trigonal Ni2 P2 Sc1 (#164); r²SCAN; energy above hull: 36 meV/atom; cohesive energy: 5.00 eV/atom; states at Fermi level: 0.84 per eV per atom; unenhanced Sommerfeld coefficient: 9.90 mJ/(mol K²); density: 5.20 g/cm³